Ca1 O3 Pd1 (P63mc) by r2SCAN meta-GGA => unit cell volume 134.3 Å³, number of atoms in the cell 10
As1 Ba1 P1 Zn2 (P4mm) by PET-MAD-S 1.6 (machine-learned potential) => unit cell volume (5 atoms) 130.0 Å³, volume per atom 26.01 Å³